{"compound": "Mg3Pd20P6", "space_group": "Fm-3m", "method": "r2SCAN meta-GGA", "net magnetic moment [μB/formula unit]": 0.00}
{"compound": "Ag₈Zn₂In", "space_group": "No. 12", "method": "r2SCAN meta-GGA", "magnetic moment [μB per formula unit]": 0.00}
{"compound": "K₂YPuO₆", "space_group": "No. 225", "method": "r²SCAN+U", "total magnetic moment per formula unit [μB]": 0.00}
{"compound": "NaZnP", "space_group": "P4/nmm", "method": "r²SCANh", "net magnetic moment per f.u. [μB]": 0.00}
{"compound": "MgRhF₆", "space_group": "No. 12", "method": "r²SCAN+rVV10", "magnetic moment [μB/formula unit]": 1.00}
{"compound": "Bi7FeGa16S32", "space_group": "I4", "method": "r2SCAN meta-GGA", "remark": "the magnetic order is undecided", "net magnetisation [μB per formula unit]": 5.00}
{"compound": "Rb2TlSn3F9", "space_group": "P3c1", "method": "r2SCAN meta-GGA", "magnetic moment [μB/formula unit]": 0.00}
{"compound": "BiRuO₄", "space_group": "No. 15", "method": "r2SCAN meta-GGA", "total magnetic moment per formula unit [μB]": 0.00}